Simulation summary

- Cu3AsS0.417Se3.583 (I-42m), random alloy: r2SCAN formation energy -0.20 eV/atom
- LaScRuGe2 (I-4m2): r2SCAN shear modulus 48.1 GPa, Young's modulus 125 GPa, Poisson ratio 0.30, density 7.02 g/cm³, hydrostatic bulk modulus 106 GPa, universal anisotropy index 0.86